Task: estimate the r2SCAN meta-GGA result for Y2MnCo3 in C2/m.
Answer: total spin moment per formula unit 6.41 μB

Task: estimate the r2SCAN meta-GGA result for Li2Si3O7 in Cmc2_1.
Answer: total spin moment per formula unit 0.00 μB

Task: estimate the r2SCAN meta-GGA result for Al7TiTa16O48 in Fmm2 (remark: the magnetic order is undecided).
Answer: total spin moment per formula unit 0.99 μB

Q: What does r2SCAN meta-GGA give for Na2TiOS2 in P2_1/c?
A: The total spin moment per formula unit is 0.00 μB.